First-principles data

Cu2ZnGeTe4 [I-4, tetragonal] | a relaxation time of 10 fs in r2SCAN with spin-orbit coupling | peak power factor with holes at 600 K for 10 fs 12.7 μW/(cm K²)